1. triclinic Ag7Al3 in P-1: PET-MAD-S 1.6 (machine-learned potential) unit cell volume (10 atoms) 165.7 Å³
2. orthorhombic K2TeOF4 in Cmcm: r²SCAN+rVV10 unit cell volume (32 atoms) 537.3 Å³
3. cubic Zr7Fe22 in Fm-3m: r2SCAN meta-GGA unit cell volume (116 atoms) 1660 Å³, volume per atom 14.31 Å³
4. cubic UB12 in Fm-3m: DFT (PBEsol) unit cell volume 406.6 Å³, number of formula units Z 4
5. CuCo2PtTe6 in P-31m: r2SCAN meta-GGA unit cell volume 221.8 Å³, number of atoms in the cell 10
6. rhombohedral Cd3SnSeTe3 in R3m: r2SCAN meta-GGA unit cell volume (hexagonal axes, 24 atoms) 665.8 Å³
7. cubic BaSrAuBi in F-43m: r²SCAN+rVV10 unit cell volume (16 atoms) 533.8 Å³
8. rhombohedral CdZnSSe in R3m: DFT (PBEsol) unit cell volume (hexagonal axes) 281.1 Å³, number of formula units Z 3